First-principles data

When K substituting for Ba (10-fold site) in Ba3VO5 (space group I4/mcm) (1 in 12) is calculated with DFT-r2SCAN, the unit cell dimension a is 7.310 Å, the lattice constant c is 11.80 Å, the mean dopant–neighbour distance over the 10 closest atoms is 3.124 Å and the volumetric strain based on volume per atom is 0.442 %. We ran DFT-r2SCAN on a (010) slab of Pd3B (space group Pnma) (outermost layer Pd, subsurface PdB) and found that its work function φ is 4.30 eV. We ran r2SCAN+U on Mg3MnO4 (space group I4/mmm) and found that its modulus of rigidity (G) is 111 GPa, its modulus of elasticity is 271 GPa, its Poisson's ratio σ is 0.22, its crystal density is 4.06 g cm⁻³, its K is 163 GPa and its universal anisotropic index is 0.19. When ordered Sn0.5Ge0.5Si2N4 (space group Pm) is calculated with PET-MAD-S 1.6+D3(BJ) (machine-learned potential), the elastic-constant Debye temperature TD is 677.7 K. We ran DFT-r2SCAN on SrAl2Sn2 (space group P-3m1) and found that its mean net atomic charge of Sr from Bader analysis is 1.39 e, its mean net atomic charge of Al from Bader analysis is 1.29 e and its mean net atomic charge of Sn from Bader analysis is -1.98 e. When InGa2Te4 (space group P-42m) is calculated with r2SCAN+rVV10, the absolute value of eQV_zz/h at the gallium nucleus is 3.22 MHz, the Ga NQR frequency ν_NQR (highest line) is 1.65 MHz, the EFG Vzz (Te) is -26.7 ×10²¹ V/m² and the tellurium electric field gradient (EFG) asymmetry parameter is 0.50. When interstitial H in ordered CuIn0.5Al0.5S2 (space group I-42m) (in the growth that favours it most) is calculated with r2SCAN with HSE06 band edges, the defect formation energy at mid-gap is 1.74 eV. We ran DFT-r2SCAN on Cd2Sn2P3Sb (space group C2) (+4.5% biaxial strain in the (010) plane) and found that its maximum first-shell Cd–neighbour separation r_max is 2.829 Å and its strain component in the direction normal to (010) is -5.225 %. When BaLa2PdO5 (space group P4/mbm) is calculated with DFT-r2SCAN, the max. polar LO freq. is 660 1/cm. When MnFe3N4 (space group Pmc21) is calculated with DFT-r2SCAN, the modulus of rigidity (G) is 47 GPa and the modulus of elasticity is 128 GPa. We ran r2SCAN+U on MnBO3 (space group R-3) and found that its distance to the convex hull is 14 meV/atom and its crystal density is 4.12 g cm⁻³. When Mg4Ag3In (space group P4/mmm) is calculated with DFT-r2SCAN, the plasma frequency is 6.97 eV, the rms band velocity at the Fermi level is 11.6 ×10⁵ m/s, the interconnect figure of merit ρλ is 12.2 ×10⁻¹⁶ Ω m², the minimum plasma frequency is 6.79 eV, the Drude plasma energy (maximum over directions) is 7.05 eV and the electrical resistivity times electron mean free path (ρ·λ) for transport along the best axis is 11.9 ×10⁻¹⁶ Ω m². When the TeO3 (01-12) [R-3c]/Ta2O5 (111) [C2/c] heterointerface is calculated with r2SCAN+rVV10 with HSE06 band edges, the VBO (film − the substrate) is -1.40 eV and the CBO (film − the substrate) is -2.94 eV. When Zr3NiIr2Al3 (space group P-62m) is calculated with DFT-r2SCAN, the mean net atomic charge of Zr from Bader analysis is 1.65 e, the mean net atomic charge of Ni from Bader analysis is -2.99 e, the mean net atomic charge of Ir from Bader analysis is -2.96 e and the mean net atomic charge of Al from Bader analysis is 1.33 e. When tetragonal TlInTe2 (space group I4/mcm) (at 300 K) is calculated with r2SCAN+rVV10, the median speed of heat-carrying phonons along the highest-κ direction is 1.1 km s⁻¹ and the median relaxation time τ of the heat carriers in the direction of maximum thermal conductivity is 3.0 ps. We ran HSE06+SOC on electrons in La2HfN2Se2 (space group I4/mmm) and found that its Seebeck coefficient S at T = 900 K and doping concentration 1e+18 cm⁻³ is -595 μV/K, its Seebeck coefficient S at T = 900 K and doping concentration 1e+19 cm⁻³ is -397 μV/K, its Seebeck coefficient S at T = 900 K and doping concentration 1e+20 cm⁻³ is -206 μV/K and its Seebeck coefficient S at T = 900 K and doping concentration 1e+21 cm⁻³ is -82 μV/K. We ran DFT-r2SCAN on BaZn2In (space group R3m) and found that its product of resistivity and electron mean free path along the least favourable axis is 30.9 ×10⁻¹⁶ Ω m². We ran DFT-r2SCAN on MgMoN2 (space group P63/mmc) and found that its number of electrons in occupied 4d states per Mo atom is 4.3, its band center ε_4d − E_VBM of occupied Mo states is -4.51 eV, its number of electrons in occupied 2p states per N atom is 4.4 and its band center ε_2p − E_VBM of occupied N states is -5.00 eV. When LaZnSbS (space group R-3m) is calculated with r2SCAN+rVV10, the square root of the per-axis mean-square displacement (MSD) of La at 298 K is 0.098 Å, the square root of the per-axis mean-square displacement (MSD) of Zn at 298 K is 0.127 Å, the square root of the per-axis mean-square displacement (MSD) of Sb at 298 K is 0.102 Å and the square root of the per-axis mean-square displacement (MSD) of S at 298 K is 0.100 Å. When the fluorite-structured CaF2 (110)/Cr (110) interface is calculated with r2SCAN+rVV10 with HSE06 band edges, the Schottky barrier height for electrons is 3.26 eV. We ran HSE06+D3 on ordered Mg0.5Cd0.5At2 (space group I41/a) and found that its theoretical Eg is 2.53 eV. We ran r2SCAN+rVV10 with HSE06 band edges on a vacant Te site in Cd3BeTe4 (space group I-42m) and found that its E(+2/0) - E_VBM is 0.59 eV, its E_CBM - E(+2/0) is 1.47 eV, its E(0/-2) - E_VBM is 1.74 eV and its E_CBM - E(0/-2) is 0.33 eV. We ran DFT-HSE06 on Rb2NaMnF6 (space group I4/mmm) and found that its theoretical smallest direct gap is 3.67 eV, its crystal density is 3.89 g cm⁻³ and its formation energy with respect to competing phases is -21 meV/atom. When a substitutional Al impurity at the Sn site in Sr4Hf3SnO12 (space group P-1) is calculated with r2SCAN with HSE06 band edges (remark: further charges may be stable), the photoluminescence linewidth at 300 K for recombination of a conduction-band electron with the defect in charge state 0 is 0.67 eV.